{"compound": "B2 RhAl", "space_group": "Pm-3m", "system": "at 4.5 GPa", "method": "rev-vdW-DF2", "DOS within ~0.2 eV of E_F [states/eV per atom]": 0.251, "average band velocity magnitude at E_F [10⁵ m/s]": 5.649}
{"compound": "YInN2", "space_group": "#123", "system": "uniaxially strained by +2% along [110], zero transverse strain", "method": "PW91", "remark": "doubtful", "DOS within ~0.2 eV of E_F [states/eV per atom]": 0.039}